cubic Laves phase ZrMo₂ by r2SCANh -> cell volume V 435.6 Å³, number of formula units Z 8
Sc₂InAlN₄ [P4mm, #99] by PET-OMat-S (machine-learned potential) -> unit cell volume (8 atoms) 90.31 Å³
A15 Nb3Al [Pm-3n] by AM05 -> conventional cell volume 137.2 Å³, number of atoms in the cell 8, volume per atom 17.15 Å³
CdTeO₂F₂ [Cmcm, #63] by r2SCAN meta-GGA -> unit cell volume (Z = 4) 370.8 Å³
MgIn₂O₄ (magnesium indium oxide) [P2₁/m, #11] by r2SCAN meta-GGA -> unit cell volume 187.1 Å³, number of formula units Z 2
SrGaP [P4/nmm, #129] by DFT (PBEsol) -> conventional cell volume (Z = 2) 155.9 Å³
SrCu₂O₂ [I4₁/amd, #141] by rigid-ion Morse (force field) (remark: doubtful: it relaxed to a cell whose proportions differ from the given one's by over 8%) -> conventional cell volume 273.3 Å³, number of atoms in the cell 20
MgCdTaPd₉ [I4/mmm, #139] by DFT (PBEsol) -> unit-cell volume 726.7 Å³, number of atoms in the cell 48
Ta2HfNbV2C4 [Pm] by MACE-MPA-0 (machine-learned potential) -> unit cell volume (10 atoms) 122.9 Å³
Nb3WB4 [Pm] by r2SCAN meta-GGA -> volume of the unit cell (8 atoms) 88.96 Å³
Ba2CeCdO5 [Ima2] by r2SCAN meta-GGA -> conventional cell volume 664.2 Å³, number of formula units Z 4
MgCuP [F-43m] by r2SCAN meta-GGA -> volume of the unit cell (Z = 4) 194.3 Å³
Ru2TiAl [P4/mmm] by r2SCAN meta-GGA -> cell volume (4 atoms) 55.20 Å³, volume per atom 13.80 Å³
Ga₄PAsSb₂ [P-4m2, #115] by SevenNet-l3i5 (machine-learned potential) -> volume of the conventional unit cell 205.6 Å³, number of formula units Z 1
KTlCl₂ [P-3m1, #164] by DFT (PBE) -> cell volume 133.9 Å³, number of formula units Z 1
Cd₄S₂TeSe [Amm2, #38] by r2SCAN meta-GGA -> volume of the conventional unit cell 915.1 Å³, number of formula units Z 4
Zn₂P₂S₆ (zinc phosphorus trisulfide) [C2/m, #12] by r2SCAN+rVV10 -> unit-cell volume (Z = 2) 395.8 Å³
In₂PSb [R3m, #160] by vdW-DF-cx -> unit cell volume (hexagonal axes) 367.3 Å³, number of formula units Z 3, volume per atom 30.60 Å³
HfNb₃O₈ [C222, #21] by r2SCAN meta-GGA -> unit cell volume (24 atoms) 299.2 Å³
Cs₂CaI₄ [I4/mmm, #139] by r2SCAN meta-GGA -> unit cell volume 725.1 Å³, number of atoms in the cell 14, volume per atom 51.80 Å³
Fr₂PuSe₃ [C2/m, #12] by r2SCAN+rVV10 -> unit cell volume 897.1 Å³, number of formula units Z 4
Li2AgSn [Fm-3m] by RPBE -> volume of the unit cell (16 atoms) 291.6 Å³, volume per atom 18.22 Å³
CsMnVF₆ [P-31m, #162] by SevenNet-0 (machine-learned potential) -> unit cell volume 366.2 Å³, number of atoms in the cell 18
CaHgO2 [P63/mmc] by r2SCAN+D3(BJ)-ATM -> cell volume (8 atoms) 136.4 Å³